Calculated properties

Compound  Symmetry  Theory  Result
Ni4Si3P  Pm  r2SCAN  unit cell volume 95.44 Å³; number of atoms in the cell 8
Gd7Cu16WO32  C2, monoclinic  r²SCAN+U  unit-cell volume (Z = 2) 1228 Å³
W3TaS2Se6  P3m1, trigonal  GFN1-xTB (tight binding)  cell volume V 218.4 Å³; number of atoms in the cell 12; volume per atom 18.20 Å³
Sr2Rh4NiP3  P-4m2  PBEsol  unit cell volume 163.5 Å³; number of formula units Z 1; volume per atom 16.35 Å³